Calculated properties

Formula, Symmetry, Case, Theory, Conductivity effective mass of holes from the HSE06 band structure [m0]
Be2TeSe, I-42d, carriers: holes, "a thermal average over PBEsol's bands (fitted to HSE06's, with spin-orbit coupling)", 0.527